DFT results

Formula & Space group & Case & Theory & Remark & Result & lab value \\
\hline
ThSiSe & I4/mmm & +3% shear strain between [110] and [001] & DFT-HSE06 & - & computed band gap E$_{g}$ 0.00 eV & - \\
zirconium gallium nitride (Zr$_{3}$GaN) & Cmcm & (130) slab & DFT-r2SCAN & on (130), next to Zr & E$_{FS}$(H$_{2}$O dissociation, adjacent fragments, r²SCAN) -2.92 eV & - \\
B20 manganese monosilicide & - & - & HSEsol & - & spin moment of manganese 3.14 μ_B & ordered moment 0.4 μB (B20, for Mn, approximate, low-temperature helical phase) \\
calcium bismuth antimonide (Ca$_{2}$BiSb) & R3m & neutral vacancy on the calcium sublattice (site 2 of 2), 32-atom cell, from the pure elements & DFT-r2SCAN & - & formation enthalpy 2.96 eV & - \\
cesium zinc indium phosphide (CsZnInP$_{2}$) & C2/m & (010) slab, 8.3 Å film & HISS & - & surface electron affinity χ 2.70 eV & - \\
orthorhombic arsenic & - & - & r2SCAN+rVV10 & - & As 4s contribution to N(E$_{F}$) in states per eV per As atom 0.001; As 4p contribution to N(E$_{F}$) in states per eV per As atom 0.004 & - \\
sodium silver rhodium fluoride (NaAgRhF$_{6}$) & P4$_{2}$nm & - & DFT-r2SCAN & - & maximum ρλ over the transport axes 267 ×10⁻¹⁶ Ω m²; spin polarization P of the electric current -100 % & - \\
SrLaMnSnO$_{6}$ & P1 & - & r2SCAN+U & - & magnetisation μ$_{0M}$ 0.36 T & - \\
barium manganese americium sulfide (BaMnAm$_{2}$S$_{5}$) & I4/mcm & - & DFT-HSE06 & - & computed minimum direct energy gap 0.98 eV & - \\
D022 tantalum trialuminide & I4/mmm & +0.75% shear strain between [100] and [001] & OFR2 & - & DOS within ~0.2 eV of E$_{F}$ 0.160 states/eV per atom; average Fermi velocity 3.232 10⁵ m/s; E$_{strain}$ 0.308 meV per atom; stress in shear 0.846 GPa & - \\
YAuP2 & I-4m2 & - & WC & - & DOS within ~0.2 eV of E$_{F}$ 0.398 states/eV per atom; average Fermi velocity 4.389 10⁵ m/s & - \\
LaCu$_{2}$MnFeTc$_{3}$O$_{12}$ & P1 & - & r2SCAN+U+rVV10 & - & formation energy per atom -1.88 eV per atom & - \\
barium strontium tin selenide (BaSr$_{2}$SnSe$_{4}$) & Imma & - & r2SCAN+rVV10 & - & computed minimum direct energy gap 2.14 eV; computed energy gap including spin-orbit interaction 2.09 eV & - \\
strontium pyrotantalate & C2/m & - & DFT-r2SCAN & - & m$_{e}$* along a 1.1 m0; electron effective mass perpendicular to the ab plane 7.3 m0; electron effective mass m$_{e}$* along the b direction 15 m0 & - \\
ordered Mg$_{0.25}$Hg$_{0.75}$Te & I-42m & electrons in the conduction band & HSE06 + SOC & - & peak thermoelectric power factor per relaxation time at 300 K 0.87 ×10¹⁰ W/(m K² s); peak thermoelectric power factor per relaxation time at 600 K 2.4 ×10¹⁰ W/(m K² s); peak thermoelectric power factor per relaxation time at 900 K 4.5 ×10¹⁰ W/(m K² s) & - \\
SbO(AsO$_{4}$) & C2/c & hole-type charge carriers & HSE06 + SOC & - & S at carrier concentration 1e+18 cm⁻³ and T = 600 K 801 μV K⁻¹; S at carrier concentration 1e+19 cm⁻³ and T = 600 K 602 μV K⁻¹; S at carrier concentration 1e+20 cm⁻³ and T = 600 K 404 μV K⁻¹; S at carrier concentration 1e+21 cm⁻³ and T = 600 K 208 μV K⁻¹ & - \\
RbPaS3 & Pm-3m & Ba on Rb's site, in the growth that favours it most & r2SCAN+rVV10 with HSE06 band edges & further charges may be stable & formation energy with the Fermi level at midgap -0.17 eV & - \\
Ba2MnS3F2 & Pnma & - & DFT-r2SCAN & - & occupation n_5p per Ba atom 6.0; centroid of the occupied Ba 5p PDOS (E$_{VBM}$ = 0) -11.92 eV; occupation n_3d per Mn atom 5.4; centroid of the occupied Mn 3d PDOS (E$_{VBM}$ = 0) -3.19 eV; occupation n_3p per S atom 4.9; centroid of the occupied S 3p PDOS (E$_{VBM}$ = 0) -2.32 eV & - \\
Ag-Zn-Ga compound Ag$_{4}$Zn$_{7}$Ga & P-3m1 & - & DFT-r2SCAN & - & gallium electric field gradient (V$_{zz}$) -3.61 ×10²¹ V/m²; η$_{Q}$(Ga) 0.00; modulus of the gallium nuclear quadrupole coupling e²Qq/h 14.9 MHz; highest pure quadrupole resonance frequency of gallium 7.46 MHz & - \\
Ca$_{3}$Si$_{2}$N$_{2}$ & P2$_{1}$/m & - & DFT-r2SCAN & metallic, and in good metals electrons carry most of the heat & Pugh ratio (K/G) 1.63; longitudinal speed of sound 6.86 km s⁻¹; shear wave velocity 3.99 km s⁻¹; average sound velocity 4.42 km s⁻¹; Debye temperature θ$_{D}$ 498 K; κ$_{min}$ 1.2 W/mK & - \\
Mo-Ru compound MoRu & Pmmn & - & PBEsol+DMFT & - & long-time d-shell moment in the paramagnet (maximum over sites) 0.098 μ_B; largest instantaneous d-shell magnetic moment 1.772 μ_B; QP mass enhancement 1.149 & - \\
bismuth indium sulfide (Bi$_{3}$InS$_{6}$) & R3m & - & r2SCAN+rVV10 & - & indium electric field gradient (V$_{zz}$) 9.95 ×10²¹ V/m²; η$_{Q}$(In) 0.00; modulus of the indium nuclear quadrupole coupling e²Qq/h 186 MHz; highest pure quadrupole resonance frequency of indium 31.0 MHz & - \\
CaAl$_{2}$Se$_{2}$S$_{2}$ & Cccm & - & r2SCAN+U ΔSCF, scaled to measurement & - & estimated lowest 4f→5d absorption energy of Ce³⁺ 3.06 eV & - \\
La-Sc-Mg compound La$_{4}$ScMg$_{3}$ & P4/mmm & - & DFT-r2SCAN & - & La 5d contribution to N(E$_{F}$) in states per eV per La atom 1.36; La 4f contribution to N(E$_{F}$) in states per eV per La atom 0.12; Sc 3d contribution to N(E$_{F}$) in states per eV per Sc atom 1.33 & - \\
Zr-Pd-Au-Al compound ZrPdAuAl & P6$_{3}$mc & - & DFT-r2SCAN & - & modulus of the palladium nuclear quadrupole coupling e²Qq/h 8.57 MHz; highest pure quadrupole resonance frequency of palladium 2.57 MHz; aluminum electric field gradient (V$_{zz}$) 4.05 ×10²¹ V/m²; η$_{Q}$(Al) 0.00; modulus of the aluminum nuclear quadrupole coupling e²Qq/h 14.3 MHz; highest pure quadrupole resonance frequency of aluminum 4.30 MHz & - \\
arsenic monoselenide & Pmma & - & r2SCAN+rVV10 & - & ω$_{p}$ 3.91 eV; root-mean-square Fermi velocity 12.9 ×10⁵ m/s; product of electrical resistivity ρ and carrier mean free path λ 45.2 ×10⁻¹⁶ Ω m²; ω$_{p}$,min 0.66 eV; largest intraband plasma frequency 6.70 eV; electrical resistivity times electron mean free path (ρ·λ) for transport along the best axis 15.6 ×10⁻¹⁶ Ω m² & - \\
Ca-Zn-Al-Sn compound Ca$_{3}$ZnAl$_{3}$Sn$_{2}$ & P31m & - & DFT (LDA) & - & DOS within ~0.4 eV of E$_{F}$ 0.333 states/eV per atom & - \\
SrPd$_{2}$SiAs & I4mm & - & SevenNet-0 (machine-learned potential) & - & elastic tensor component C$_{44}$ 28.81 GPa; ν$_{H}$ 0.369; longitudinal acoustic velocity (polycrystalline average) 4.386 km s⁻¹; transverse acoustic velocity v$_{T}$ in polycrystalline form 1.997 km s⁻¹; elastic-constant Debye temperature T$_{D}$ 249.1 K & - \\
lithium metathiogermanate & Cmc2$_{1}$ & - & DFT-r2SCAN & - & average volume per atom 20.4 Å^3/atom & - \\
silver tetrachloroaurate & C2/c & substitutional lithium on the silver site, in equilibrium with the phases into which the crystal would decompose & r2SCAN+rVV10 with HSE06 band edges & - & formation energy with the Fermi level at midgap 0.09 eV & - \\
zinc-blende aluminum arsenide & - & electrons in the conduction band & HSE06 + SOC & - & S at carrier concentration 1e+18 cm⁻³ and T = 600 K -547 μV K⁻¹; S at carrier concentration 1e+19 cm⁻³ and T = 600 K -350 μV K⁻¹; S at carrier concentration 1e+20 cm⁻³ and T = 600 K -167 μV K⁻¹; S at carrier concentration 1e+21 cm⁻³ and T = 600 K -55 μV K⁻¹ & - \\
Mn-Ag-Zn-In compound MnAgZnIn & P4mm & -2.25% uniaxial strain along [110], other dimensions held & PET-OMat-S (machine-learned potential) & doubtful: it relaxed to a cell whose proportions differ from the given one's by over 8% & lowest optical phonon frequency at Γ (imaginary shown as negative) 67.22 1/cm & - \\